First-principles data

We ran r²SCAN+U on MnCaTeO<sub>6</sub> (space group P312) (at a temperature of 300 K) and found that its median phonon group velocity (heat-carrying modes, κ<sub>max</sub> direction) is 2.9 km s⁻¹ and its median relaxation time τ of the heat carriers in the direction of maximum thermal conductivity is 13 ps.
When Ta<sub>2</sub>Te<sub>3</sub> (space group C2/m) (at a temperature of 600 K) is calculated with r²SCAN+rVV10, the v<sub>median</sub> of heat carriers along the axis of smallest κ is 1.2 km s⁻¹ and the median τ of heat-carrying phonons along the direction of lowest κ is 38 ps.
When Bi<sub>2</sub>LuO<sub>4</sub>I (space group P4/mmm) (at a temperature of 300 K) is calculated with DFT (r2SCAN), the v<sub>median</sub> of heat carriers along the axis of smallest κ is 1.6 km s⁻¹ and the median τ of heat-carrying phonons along the direction of lowest κ is 40 ps.
We ran DFT (r2SCAN) on IrLiNa<sub>2</sub>O<sub>4</sub> (space group P2/m) (at a temperature of 300 K) and found that its median phonon group velocity (heat-carrying modes, κ<sub>max</sub> direction) is 2.8 km s⁻¹ and its median relaxation time τ of the heat carriers in the direction of maximum thermal conductivity is 4.3 ps.
When SiTe (space group Cmc21) (at 600 K) is calculated with r²SCAN+rVV10, the v<sub>median</sub> of heat carriers along the axis of smallest κ is 1.2 km s⁻¹ and the median τ of heat-carrying phonons along the direction of lowest κ is 21 ps.
When Ga<sub>2</sub>Se<sub>2</sub>S (space group Imm2) (at a temperature of 300 K) is calculated with r²SCAN+rVV10, the v<sub>median</sub> of heat carriers along the axis of smallest κ is 1.3 km s⁻¹ and the median τ of heat-carrying phonons along the direction of lowest κ is 34 ps.
We ran r²SCAN+U on Sn<sub>2</sub>Cr<sub>7</sub>Ga<sub>2</sub>Zn<sub>2</sub>Ba<sub>2</sub>O<sub>22</sub> (space group P-3m1) (at a temperature of 300 K) and found that its median phonon group velocity (heat-carrying modes, κ<sub>max</sub> direction) is 2.1 km s⁻¹ and its median relaxation time τ of the heat carriers in the direction of maximum thermal conductivity is 11 ps.
When ZnSr<sub>2</sub>AsP (space group Cmc2<sub>1</sub>) (at a temperature of 300 K) is calculated with r²SCAN+rVV10, the median phonon group velocity (heat-carrying modes, κ<sub>max</sub> direction) is 2.1 km s⁻¹ and the median relaxation time τ of the heat carriers in the direction of maximum thermal conductivity is 7.5 ps.
When alpha-PbO (space group P4/nmm) (at a temperature of 300 K) is calculated with r²SCAN+rVV10, the v<sub>median</sub> of heat carriers along the axis of smallest κ is 0.91 km s⁻¹ and the median τ of heat-carrying phonons along the direction of lowest κ is 34 ps.
When NiCoTe<sub>2</sub>O<sub>6</sub> (space group C2) (at a temperature of 600 K) is calculated with r²SCAN+U, the median phonon group velocity (heat-carrying modes, κ<sub>max</sub> direction) is 1.8 km s⁻¹ and the median relaxation time τ of the heat carriers in the direction of maximum thermal conductivity is 3.4 ps.